Calculated properties

A vacant Y site (Va_Y) in orthorhombic yttrium scandate (YScO3) (Ibca) (site 8d at 0.25 0.03 0) was studied in r2SCAN with HSE06 band edges (remark: further charges may be stable), where its zero-phonon transition energy for electron capture by the q = -2 defect equals 3.66 eV, its dFC (electron capture, initial charge state -2) equals 1.20 eV, its mean phonon energy ħω for electron capture at q = -2 equals 53 meV, its lower-bound estimate of the Huang–Rhys parameter S for electron trapping in charge state -2 equals 22.9, its classical electron capture barrier ΔEb (initial charge -2) equals 1.25 eV and its luminescence peak if a centre of charge -2 captures an electron radiatively equals 2.45 eV.

cubic GaAl3N4 (P-43m) was studied in r2SCAN, where its convex hull distance ΔE_hull equals 20 meV atom⁻¹, its cohesive energy (E_coh) equals 5.46 eV/atom and its density ρ equals 4.03 g/cm^3.